DFT results

At the PET-MAD-S 1.6 (machine-learned potential) level, SrScPt<sub>2</sub>Zn [No. 119] shows a bulk modulus B<sub>0</sub> of 83 GPa.
According to r²SCAN+U, Bi2NiRuO8 [No. 65] has a net magnetic moment μ of 0.00 Bohr magnetons per atom.
At the r²SCAN+rVV10 with HSE06 band edges level, the R-3 CaSnO<sub>3</sub>(01-12)/P-4m2 InGaAs<sub>2</sub>(112) [zincblende (110)] heterojunction shows a valence band offset E<sub>v</sub>(CaSnO<sub>3</sub>) − E<sub>v</sub>(InGaAs<sub>2</sub>) of -2.92 eV and a conduction band offset E<sub>c</sub>(CaSnO<sub>3</sub>) − E<sub>c</sub>(InGaAs<sub>2</sub>) of 1.32 eV.
At the r2SCAN meta-GGA level, D03 FeCo<sub>3</sub> shows a degree of cancellation of the positive thermal expansivity contribution by negative-γ phonon modes at T = 300 K (r2SCAN meta-GGA) of 0.00 % and an orientationally averaged coefficient of linear thermal expansion α<sub>L</sub> at 300 K from fully quasiharmonic r²SCAN calculations of 9.0 ×10⁻⁶ K⁻¹.
At the r2SCAN meta-GGA level, Rb<sub>2</sub>U<sub>3</sub>PuO<sub>12</sub> [No. 166] shows an average volume per atom of 19.7 Å³/atom.
According to r²SCAN+rVV10, Ca4Sb2N [I4/mmm] has a size of the N NMR quadrupolar coupling C<sub>Q</sub> of 0.671 MHz and a highest nuclear quadrupole resonance frequency of nitrogen of 0.503 MHz.
According to r2SCAN meta-GGA, Sr<sub>4</sub>Sb<sub>2</sub>S [No. 139] has an average electron effective mass of 0.32 m0.
According to r²SCAN+rVV10, P63/mmc Cr2AlC(0001) on Pnma Ni2Ge(001) has a work of separation of 4.57 J/m², a shortest distance across the interface of 2.30 Å and a work function difference (Cr<sub>2</sub>AlC minus Ni<sub>2</sub>Ge) of -0.09 eV.
At the r2SCAN meta-GGA level, CuMoO4 [P-1] shows an energy above the convex hull of 16 meV atom⁻¹, a cohesive energy of 5.11 eV/atom and a volumetric mass density of 4.84 g/cm3.
At the DFT-LDA level, the neutral point defect Si<sub>Ti</sub> (site 1 of 2) in HfTi<sub>2</sub>SiO<sub>8</sub> [No. 44] (48-atom cell, μ<sub>i</sub> = μ<sub>i</sub>(pure element)) (remark: doubtful: it includes the strain energy of another functional's geometry) shows a formation enthalpy of 1.78 eV.
At the r²SCAN+rVV10 level, a-Al<sub>0.52</sub>Ta<sub>0.18</sub>Ti<sub>0.17</sub>Si<sub>0.13</sub>O<sub>1.83</sub> (remark: a learned potential made the glass) shows a c<sub>v</sub> (harmonic, 100 K) of 0.182 kJ/(kg K), a c<sub>v</sub> (harmonic, 150 K) of 0.298 kJ/(kg K), a c<sub>v</sub> (harmonic, 200 K) of 0.397 kJ/(kg K), a c<sub>v</sub> (harmonic, 250 K) of 0.476 kJ/(kg K), a c<sub>v</sub> (harmonic, 300 K) of 0.539 kJ/(kg K) and a c<sub>v</sub> (harmonic, 400 K) of 0.625 kJ/(kg K).
According to r2SCAN meta-GGA, Mg2AlTaN4 [Pmn21] has a bulk modulus B<sub>0</sub> of 151 GPa.
According to r²SCAN+rVV10, SrCuSb [No. 194] (600 K) has a κ<sub>ph</sub> of 2.4 W m⁻¹ K⁻¹, a κ<sub>L</sub> (isotopically pure) of 2.4 W m⁻¹ K⁻¹, a κ<sub>ph</sub> with boundary scattering for 100 nm grains of 1.9 W m⁻¹ K⁻¹, a lattice component of thermal diffusivity of 1.5 mm²/s, a C<sub>V</sub> per unit volume of 1.60 MJ/(m³ K) and a heat-capacity-weighted anharmonic linewidth-to-frequency ratio in percent of 2.6.
According to r2SCAN meta-GGA, LiAgCuMg<sub>4</sub>In<sub>2</sub>AlS<sub>10</sub> [No. 1] has a net magnetic moment μ of 0.00 Bohr magnetons per atom.
At the HSE06 hybrid DFT level, the (100) surface of MgGaAs [C2] (14.8 Å film) shows a ⟨d<sub>NN</sub>⟩ of 2.542 Å, a z<sub>max</sub> − z<sub>min</sub> of the slab's atomic positions of 13.86 Å and a minimum interatomic distance of 2.441 Å.
According to r2SCAN meta-GGA, La<sub>5</sub>Ru<sub>19</sub>P<sub>12</sub> [No. 189] has a second-order elastic constant C<sub>11</sub> of 316 GPa, a second-order elastic constant C<sub>12</sub> of 172 GPa, a second-order elastic constant C<sub>13</sub> of 147 GPa, a second-order elastic constant C<sub>33</sub> of 300 GPa and a second-order elastic constant C<sub>44</sub> of 120 GPa.